Simulation summary

Formula  Space group  Theory  E_form [eV/atom]
VTi3Te8  R-3m, rhombohedral  rev-vdW-DF2  -0.6
KLaF4  P4/mmm, tetragonal  AM05  -3.7
Sr2GeI6  R-3m, rhombohedral  HSE06+D3(BJ)  -1.7
Ba2Mg3AuSn4  P-4m2, tetragonal  DFT (r2SCAN)  -0.5
CaNi2AgZn2  P-3m1, trigonal  DFT (PBEsol)  -0.1
AcP  Fm-3m  r2SCAN+rVV10  -1.7
SrAl6Zn4  P-6m2  hybrid DFT (HSE06)  -0.1
Sn2SiGe2  R3m, rhombohedral  PET-OMat-S (machine-learned potential)  0.1
Ru3PtAl4  R-3m  DFT (r2SCAN)  -0.9
Sn2Te3  R-3m, rhombohedral  r2SCAN+rVV10  -0.2
Ta3Be12C10  Pmm2, orthorhombic  DFT (r2SCAN)  -0.2
Cu15Ge4  I-43d, cubic  DFT (r2SCAN)  0.0
HfNbSnS6  R3  r2SCAN+D3(BJ)  -1.2
C12H8Cl3NO2S  P-1  r2SCAN+rVV10  -0.2
SrMn3(BO3)4  C2  r2SCAN+U  -2.5
PtAuTeO6  C2/c  DFT (r2SCAN)  -0.6
Co9Cu2Pd  Immm  DFT (PBEsol)  0.1
RbYBiH  R3m  PET-OMAD-S (machine-learned potential)  -0.4
RaAc2PdO5  P4/mbm, tetragonal  DFT (r2SCAN)  -2.8
Ni12As5  I4/m, tetragonal  DFT (r2SCAN)  -0.2
TlAlF4  P4/mmm  PET-MAD-S 1.6 (machine-learned potential)  -3.3
AgY2AsTe2  I-4m2, tetragonal  DFT (r2SCAN)  -1.0
URhIn  P-62m  DFT (r2SCAN)  -0.5
LaCe2Pd2Cu2Si4  Immm  DFT (r2SCAN)  -0.8
Tl4AgF12  I4/mmm, tetragonal  DFT (r2SCAN)  -1.9
KBaCeSbO6  F-43m, cubic  DFT (r2SCAN)  -2.7
Co3ZnGa2  P4/mmm  DFT (r2SCAN)  -0.1
InPd4BiSb2  Imm2, orthorhombic  DFT (r2SCAN)  -0.4
HgAu2GeTe3S  Cm, monoclinic  r2SCAN+rVV10  0.0
Zr2Te5  Cmcm, orthorhombic  r2SCAN+rVV10  -0.7
Y4NCl6  Pbam, orthorhombic  r2SCAN+rVV10  -2.4
Ba4Se3S  Cmmm  r2SCAN+rVV10  -2.4